Computed values

GGA-PBEsol predicts that CdPb4S5 (Immm, no. 71) has a unit cell volume of 490.1 Å³ and a number of formula units Z of 2.